At the r2SCAN meta-GGA level, La2PdIrGa4 [Amm2] shows a unit-cell volume (Z = 2) of 329.3 Å³.
According to HSE06 hybrid DFT, CaMnS2O8 [C2/m] has a unit-cell volume of 316.3 Å³ and a number of formula units Z of 2.
At the SevenNet-0 (machine-learned potential) level, antifluorite Li₂Te shows a unit-cell volume (12 atoms) of 275.3 Å³.
At the GFN1-xTB (tight binding) level, cubic TiO₂ [#225] shows a unit-cell volume (12 atoms) of 108.6 Å³ and a volume per atom of 9.051 Å³.
At the r2SCAN meta-GGA level, orthorhombic Sr₃PtTe₄ [#31] shows a unit-cell volume of 1620 Å³ and a number of atoms in the cell of 48.
At the r2SCAN meta-GGA level, hexagonal Sc₃Co₃Ge₂Si [#189] shows a unit-cell volume (Z = 1) of 137.3 Å³.
According to r2SCAN meta-GGA, trigonal TiMo₂CN₂ [#156] has a unit-cell volume of 60.50 Å³ and a number of atoms in the cell of 6.
At the MACE-MPA-0 (machine-learned potential) level, tetragonal Ru₄CoAu₄ [#139] shows a unit-cell volume (18 atoms) of 278.0 Å³.
At the r2SCAN meta-GGA level, hexagonal Hf₄GaC₂Sb [#187] shows a unit-cell volume of 133.9 Å³ and a number of formula units Z of 1.
According to r2SCAN meta-GGA, rhombohedral La₂ZnPdO₆ [#148] has a unit-cell volume (hexagonal axes) of 370.9 Å³, a number of atoms in the cell of 30 and a volume per atom of 12.36 Å³.
According to SevenNet-l3i5 (machine-learned potential), rhombohedral ScYO₃ [#161] has a unit-cell volume (hexagonal axes, 30 atoms) of 396.1 Å³.
According to DFT-LDA, tetragonal PtPdSi₄ [#123] has a unit-cell volume (Z = 1) of 93.95 Å³.
At the DFT-LDA level, monoclinic PbMoSe₃Te [#6] shows a unit-cell volume (Z = 1) of 146.9 Å³.
According to SevenNet-l3i5 (machine-learned potential), rhombohedral Fe₂Ag₄GaSi [#166] has a unit-cell volume (hexagonal axes) of 391.6 Å³ and a number of formula units Z of 3.
According to DFT-LDA, tetragonal InYSn₂ [#123] has a unit-cell volume (Z = 1) of 95.73 Å³.
At the MS0 level, monoclinic MgZr₂N [#12] (remark: doubtful) shows a unit-cell volume of 144.4 Å³ and a number of atoms in the cell of 8.